{"formula": "dimanganese phosphide", "sg": "P4/nmm", "xc": "PBEsol", "remark": "not the ground state", "unit cell volume [Å³]": 68.16, "number of formula units Z": 2, "volume per atom [Å³]": 11.36}
{"formula": "TiRuRh2", "sg": "P4/mmm", "xc": "r2SCAN", "cell volume (Z = 1) [Å³]": 55.80}